Calculated properties

Sc₂ZnS₄ [Fd3̄m]
functional: GGA-PBE
cell volume V: 1171 Å³
number of formula units Z: 8
volume per atom: 20.91 Å³

PbMg₂SiP₄ [I4̄]
functional: HSE06 hybrid DFT
cell volume V: 374.9 Å³
number of formula units Z: 2

titanium ditelluride [P3̄1c]
functional: r2SCAN+rVV10
unit cell volume: 2260 Å³
number of atoms in the cell: 78

Mo [Im-3m]
functional: GGA-PBEsol
volume of the conventional unit cell: 30.71 Å³
number of atoms in the cell: 2

AlNiAuMn [Pmmm]
functional: HSE06 hybrid DFT
remark: not the ground state; doubtful: it relaxed to a cell whose proportions differ from the given one's by over 8%
cell volume V: 58.50 Å³
number of atoms in the cell: 4

Al₂SbAs [R3m]
functional: GGA-PBEsol
unit-cell volume (hexagonal axes): 311.7 Å³
number of formula units Z: 3
volume per atom: 25.98 Å³

LiSr [P4/mmm]
functional: PET-OMAD-S (machine-learned potential)
unit cell volume: 72.92 Å³
number of atoms in the cell: 2

Mg8Ag6AlSn [I4/mmm]
functional: HISS
cell volume (32 atoms): 613.9 Å³